Al2 Hf6 N1 (space group Fm-3m, No. 225), Cr as a dilute alloying solute by DFT-r2SCAN → heat of solution of Cr 0.38 eV, heat of solution of Cr at saturation 0.38 eV, change of volume by one atom of Cr 0.7 Å³